Compound	Space group	System	Functional	Surface IP (HSE06) [eV]	E_vac − EC (HSE06) [eV]
Pb3O2(OH)2	P-421c	(101) surface, against: GaAs	HSE06, as a correction to r²SCAN+rVV10	5.23	1.57
ZnMn3O7·3H2O	R-3	(0001) surface, atoms: as cut	HSE06, as a correction to r²SCAN+U+rVV10	4.04	0.39
Sn2Ta2O7 (010)	Cmc21, No. 36	atoms: as cut	HSE06, as a correction to r²SCAN	5.43	2.59